First-principles data

AgPdAu2Sn16 (P2) by DFT (PBEsol) => volume per atom 24.6 A^3/atom
Pt₅Cu₆Au (Cmmm, orthorhombic) by r2SCAN meta-GGA => resistivity × MFP, worst axis 12.6 ×10⁻¹⁶ Ω m²
ordered BaTe₀.₂₅Se₀.₇₅ (Pmmm, orthorhombic) by r2SCAN+rVV10 => pressure derivative of the highest mode frequency 6.9 cm-1/GPa, −d ln ω_max/d ln V 1.90, minimum mode Grüneisen parameter γ_min (ω ≥ 50 cm-1) -0.4, bulk modulus (K) 38 GPa
Zr₂TiTe₆ (C2/m, monoclinic) by r2SCAN+rVV10 => B_0 28 GPa